Computed values

Q: What does DFT (LDA) give for CaPbSn2O6 in Fm-3m (remark: doubtful: it includes the strain energy of another functional's geometry)?
A: The energy per atom referenced to the Pmm2 structure is 31.04 meV atom⁻¹.